crystal & symmetry & case & method & result \\
\hline
orthorhombic NiRuY2Zn & Imm2, no. 44 & - & r2SCAN & plasma frequency 3.48 eV; rms Fermi velocity 3.68 ×10⁵ m/s; resistivity times mean free path 16.2 ×10⁻¹⁶ Ω m²; lowest plasma frequency 3.12 eV; highest plasma frequency 4.02 eV; resistivity times mean free path along best axis 11.9 ×10⁻¹⁶ Ω m² \\
orthorhombic AlCu5Pt2 & Pbam, no. 55 & - & r2SCAN & absorption of a small sphere in water (400 to 700 nm) 20 μm²/μm³; absorption of a small sphere in water (700 to 1350 nm) 3.5 μm²/μm³ \\
hexagonal AgGeLa3S7 & P6_3, no. 173 & - & r2SCAN & bulk over shear modulus 1.95; longitudinal sound speed 4.74 km/s; transverse sound speed 2.62 km/s; mean sound speed 2.92 km/s; Debye temperature 304 K; minimum lattice thermal conductivity 0.68 W/(m K) \\
trigonal ordered Sn0.5Ge0.5 & P3m1, no. 156 & 4.5 GPa & PBEsol & lowest optical phonon at the zone centre (negative if imaginary) 26.99 cm⁻¹ \\